Computed values

formula  space group  functional  cell volume (Z = 1) [Å³]  volume per atom [Å³]
hexagonal W3InO9  No. 183  DFT-PBEsol  182.3  14.02